Computed values

- L12 ErPt3: PBE0 volume of the conventional unit cell (Z = 1) 66.92 Å³
- Cs2RbEuCl6 (R-3m): r2SCAN+rVV10 volume of the conventional unit cell (hexagonal axes, 30 atoms) 1144 Å³
- C7H6Cl4N2O2 (Cc): rVV10 volume of the conventional unit cell 1073 Å³, number of atoms in the cell 84
- HfNb5VN7 (I4mm): GGA-PBEsol volume of the conventional unit cell 291.1 Å³, number of formula units Z 2
- SrInReO6 (P-31c): r²SCAN volume of the conventional unit cell (18 atoms) 263.3 Å³
- Zr9Al4O3 (P63/mmc): r²SCAN volume of the conventional unit cell 541.4 Å³, number of atoms in the cell 32, volume per atom 16.92 Å³
- Ni4SiAs3 (P-6m2): r²SCAN volume of the conventional unit cell (8 atoms) 109.2 Å³
- Ag2MgF8 (P4/mcc): r²SCAN volume of the conventional unit cell 292.8 Å³, number of atoms in the cell 22, volume per atom 13.31 Å³
- CdGa4Bi4Se (R3m): MS-PBEl volume of the conventional unit cell (hexagonal axes) 957.6 Å³, number of formula units Z 3, volume per atom 31.92 Å³
- SrTaF7 (P21/m): r2SCAN+rVV10+SOC volume of the conventional unit cell 230.4 Å³, number of formula units Z 2
- TiW7 (Cmmm): GGA-PBEsol volume of the conventional unit cell 250.9 Å³, number of atoms in the cell 16, volume per atom 15.68 Å³
- RbHgF4 (Cmmm): HSE volume of the conventional unit cell (12 atoms) 226.7 Å³